AlYCO (space group P6$_3$mc) by r2SCAN → isochoric heat capacity (50 K) 7.6 J/(mol K), isochoric heat capacity (100 K) 25.2 J/(mol K), isochoric heat capacity (200 K) 57.2 J/(mol K), isochoric heat capacity (298 K) 74.4 J/(mol K), isochoric heat capacity (600 K) 92.0 J/(mol K), isochoric heat capacity (1000 K) 96.8 J/(mol K)
LiFe5O8 (space group P4332) by r2SCAN+U → vibrational entropy (50 K) 7 J/(mol K), vibrational entropy (100 K) 42 J/(mol K), vibrational entropy (200 K) 141 J/(mol K), vibrational entropy (298 K) 237 J/(mol K), vibrational entropy (600 K) 445 J/(mol K), vibrational entropy (1000 K) 616 J/(mol K)
stannite-type ZnCu$_2$GeSe$_4$ by r2SCAN → vibrational entropy (50 K) 39.2 J/(mol K), vibrational entropy (100 K) 108.8 J/(mol K), vibrational entropy (200 K) 219.2 J/(mol K), vibrational entropy (298 K) 292.8 J/(mol K), vibrational entropy (600 K) 428.8 J/(mol K), vibrational entropy (1000 K) 529.6 J/(mol K)
BiPtY (space group F$\bar{4}$3m) by r2SCAN+rVV10 → energy above hull 0.0 meV/atom, cohesive energy 5.49 eV/atom, states at Fermi level 0.01 per eV per atom, unenhanced Sommerfeld coefficient 0.06 mJ/(mol K²), density 11.01 g/cm³, formation energy with spin-orbit coupling -1.096 eV/atom
CaSb$_4$Te$_7$ (space group P$\bar{3}$m1) by r2SCAN+rVV10 → vibrational entropy (50 K) 106 J/(mol K), vibrational entropy (100 K) 254 J/(mol K), vibrational entropy (200 K) 443 J/(mol K), vibrational entropy (298 K) 559 J/(mol K), vibrational entropy (600 K) 766 J/(mol K), vibrational entropy (1000 K) 918 J/(mol K)
SrNi2P (space group R-3m) by r2SCAN → energy above hull 134 meV/atom, cohesive energy 4.24 eV/atom, states at Fermi level 0.49 per eV per atom, unenhanced Sommerfeld coefficient 4.60 mJ/(mol K²), density 5.66 g/cm³
GaCuIrNi (space group Pmmm) by r2SCAN → energy above hull 48 meV/atom, cohesive energy 4.83 eV/atom, states at Fermi level 0.68 per eV per atom, unenhanced Sommerfeld coefficient 6.40 mJ/(mol K²), density 12.78 g/cm³, formation energy with spin-orbit coupling -0.200 eV/atom
Zr$_5$ScC$_6$ (space group C2/m) by r2SCAN → energy above hull 28 meV/atom, cohesive energy 7.42 eV/atom, states at Fermi level 0.24 per eV per atom, unenhanced Sommerfeld coefficient 6.7 mJ/(mol K²), density 6.09 g/cm³
Ti3Ni (space group Pm-3n) by r2SCAN → energy above hull 31 meV/atom, cohesive energy 4.86 eV/atom, states at Fermi level 0.88 per eV per atom, unenhanced Sommerfeld coefficient 8.28 mJ/(mol K²), density 5.62 g/cm³
Co$_2$USi$_2$ (space group I4/mmm) by r2SCAN, harmonic → ratio of the lowest phonon gap's upper edge to its lower (1 if there is no gap) by r2SCAN 1.1, zero-point energy by r2SCAN 44.5 meV per atom, vibrational entropy at 298 K by r2SCAN 132.0 J/(mol K)
CoTe$_6$O$_{13}$ (space group P$\bar{1}$) by r2SCAN+U → vibrational entropy (50 K) 46 J/(mol K), vibrational entropy (100 K) 138 J/(mol K), vibrational entropy (200 K) 318 J/(mol K), vibrational entropy (298 K) 464 J/(mol K), vibrational entropy (600 K) 768 J/(mol K), vibrational entropy (1000 K) 1012 J/(mol K)
Pd$_9$Hf$_2$Y (space group P4/mmm) by r2SCAN → energy above hull 0.0 meV/atom, cohesive energy 5.38 eV/atom, states at Fermi level 0.12 per eV per atom, unenhanced Sommerfeld coefficient 3.4 mJ/(mol K²), density 11.99 g/cm³, formation energy with spin-orbit coupling -0.896 eV/atom